First-principles data

According to r2SCAN+rVV10, Cs3KCd2Br8 [P-3m1] has an energy above the convex hull of 69 meV per atom, a cohesive energy of 2.85 eV/atom and a density ρ of 3.84 g cm⁻³.
At the DFT-r2SCAN level, IrPTe [Pca21] shows an energy above the convex hull of 5 meV per atom, a cohesive energy of 4.84 eV/atom, a density ρ of 10.4 g cm⁻³ and a DFT+SOC formation energy of -0.566 eV/atom.
According to DFT-r2SCAN, La5GdN6 [P1] has an energy above the convex hull of 16 meV per atom, a cohesive energy of 5.92 eV/atom and a density ρ of 7.11 g cm⁻³.
At the DFT-r2SCAN level, Rb3NaMo2O8 [P-3m1] shows an energy above the convex hull of 0.0 meV per atom, a cohesive energy of 4.93 eV/atom and a density ρ of 3.88 g cm⁻³.
At the r2SCAN+rVV10 level, Au2SeCl6 [C2/c] shows an energy above the convex hull of 71 meV per atom, a cohesive energy of 2.40 eV/atom, a density ρ of 4.87 g cm⁻³ and a DFT+SOC formation energy of -0.366 eV/atom.
At the r2SCAN+rVV10 level, Rb2NpSbTe4 [P2/m] shows an energy above the convex hull of 10 meV per atom, a cohesive energy of 3.43 eV/atom, a density ρ of 5.69 g cm⁻³ and a DFT+SOC formation energy of -0.976 eV/atom.
According to DFT-r2SCAN, K3LuV2O8 [P21/m] has an energy above the convex hull of 0.0 meV per atom, a cohesive energy of 5.58 eV/atom and a density ρ of 3.91 g cm⁻³.
At the DFT-r2SCAN level, RbNa2Np2O7 [I4/mmm] shows an energy above the convex hull of 58 meV per atom, a cohesive energy of 5.38 eV/atom, a density ρ of 6.59 g cm⁻³ and a DFT+SOC formation energy of -2.783 eV/atom.
At the DFT-r2SCAN level, Na4TmSc3Se8 [R-3m] shows an energy above the convex hull of 4 meV per atom and a density ρ of 4.55 g cm⁻³.
At the r2SCAN+rVV10 level, Cs2PuBr6 [Fm-3m] shows an energy above the convex hull of 14 meV per atom, a cohesive energy of 3.46 eV/atom, a density ρ of 5.01 g cm⁻³ and a DFT+SOC formation energy of -1.916 eV/atom. As measured, it has a formation enthalpy of -1697.4 kJ/mol (single crystal, 298.15 K).
According to r2SCAN+rVV10, KAg2RhCl6 [R-3] has an energy above the convex hull of 39 meV per atom, a cohesive energy of 3.17 eV/atom and a density ρ of 3.66 g cm⁻³.
At the r2SCAN+U level, Mn2FeTi3(PO4)6 [R3] shows an energy above the convex hull of 13 meV per atom and a density ρ of 3.27 g cm⁻³.
According to r2SCAN+U+rVV10, NiFe2Br8 [C2/m] has an energy above the convex hull of 59 meV per atom and a density ρ of 4.19 g cm⁻³.
According to DFT-r2SCAN, Na2AgMgF6 [P21/c] has an energy above the convex hull of 30 meV per atom, a cohesive energy of 3.92 eV/atom and a density ρ of 3.89 g cm⁻³.
At the r2SCAN+rVV10 level, PuH2Cl6 [C2/c] shows an energy above the convex hull of 58 meV per atom, a cohesive energy of 3.22 eV/atom, a density ρ of 3.39 g cm⁻³ and a DFT+SOC formation energy of -1.430 eV/atom.
At the DFT-r2SCAN level, KTlBe2F8 [C2/m] shows an energy above the convex hull of 47 meV per atom, a cohesive energy of 4.39 eV/atom, a density ρ of 3.91 g cm⁻³ and a DFT+SOC formation energy of -2.912 eV/atom.
According to DFT-r2SCAN, Cs3TmF6 [P-1] (remark: 4f levels left out) has an energy above the convex hull of 0.0 meV per atom and a density ρ of 4.86 g cm⁻³.
At the DFT-r2SCAN level, GdTbCu2O4 [P-3m1] (remark: 4f levels left out) shows an energy above the convex hull of 23 meV per atom, a density ρ of 6.68 g cm⁻³ and a total magnetization excluding the 4f moments of terbium of 0.00 μB per formula unit.
At the r2SCAN+U+rVV10 level, V2O2(OH)3 [Cm] shows an energy above the convex hull of 6 meV per atom and a density ρ of 3.60 g cm⁻³. As measured, V2O2(OH)3 (häggite, C2/m) has a density of 3.53 g/cm³ (from X-ray cell).
At the DFT-r2SCAN level, Na3IO4 [Pmn21] shows an energy above the convex hull of 54 meV per atom, a cohesive energy of 3.28 eV/atom, a density ρ of 3.99 g cm⁻³ and a DFT+SOC formation energy of -1.295 eV/atom.
At the DFT-r2SCAN level, RbCu(SO4)2 [P-1] shows an energy above the convex hull of 31 meV per atom, a cohesive energy of 4.18 eV/atom and a density ρ of 3.33 g cm⁻³.
At the r2SCAN+rVV10 level, CaAgIn2Br5 [Cmc21] shows an energy above the convex hull of 64 meV per atom, a cohesive energy of 3.19 eV/atom and a density ρ of 4.68 g cm⁻³.
According to r2SCAN+rVV10, NaGeAsSe3 [P21/m] has an energy above the convex hull of 96 meV per atom, a cohesive energy of 3.18 eV/atom and a density ρ of 4.68 g cm⁻³.
At the DFT-r2SCAN level, TlO(OH) [Pmn21] shows an energy above the convex hull of 0.0 meV per atom, a cohesive energy of 3.41 eV/atom, a density ρ of 8.72 g cm⁻³ and a DFT+SOC formation energy of -0.861 eV/atom.
At the r2SCAN+rVV10 level, C13H8BBr9N6Pd [P-1] shows an energy above the convex hull of 415 meV per atom, a cohesive energy of 4.43 eV/atom and a density ρ of 2.94 g cm⁻³.
At the DFT-r2SCAN level, MnCr2Se2S2 [F-43m] shows an energy above the convex hull of 11 meV per atom, a cohesive energy of 4.02 eV/atom and a density ρ of 4.53 g cm⁻³.
At the DFT-r2SCAN level, Cm2S3 [Pnma] shows an energy above the convex hull of 0.0 meV per atom, a cohesive energy of 5.55 eV/atom, a density ρ of 8.54 g cm⁻³, a total moment μ_tot of 0.00 μB per formula unit and a DFT+SOC formation energy of -2.242 eV/atom.
According to r2SCAN+rVV10, SiTe [C2] has an energy above the convex hull of 112 meV per atom, a cohesive energy of 3.63 eV/atom, a density ρ of 4.19 g cm⁻³ and a DFT+SOC formation energy of 0.036 eV/atom.
At the r2SCAN+rVV10 level, CdGaSbSe [R3m] shows an energy above the convex hull of 13 meV per atom, a cohesive energy of 2.92 eV/atom, a density ρ of 5.59 g cm⁻³ and a DFT+SOC formation energy of -0.452 eV/atom.
At the r2SCAN+rVV10 level, LaSbS2Br2 [P21/c] shows an energy above the convex hull of 0.0 meV per atom, a cohesive energy of 4.22 eV/atom, a density ρ of 4.75 g cm⁻³ and a DFT+SOC formation energy of -1.522 eV/atom.
According to r2SCAN+U, CuTa2O6 [Imm2] has an energy above the convex hull of 67 meV per atom, a density ρ of 7.97 g cm⁻³ and a DFT+SOC formation energy of -2.603 eV/atom.
According to DFT-r2SCAN, BeAl2S4 [I-42m] has an energy above the convex hull of 0.0 meV per atom, a cohesive energy of 4.51 eV/atom and a density ρ of 2.36 g cm⁻³.